Simulation summary

crystal	symmetry	functional	result
CdZnSe2	R3m	PBEsol+D3	conventional cell volume (hexagonal axes) 298.4 Å³; number of atoms in the cell 12
LiZrRhPb	F-43m	PET-OMat-S (machine-learned potential)	conventional cell volume 283.0 Å³; number of atoms in the cell 16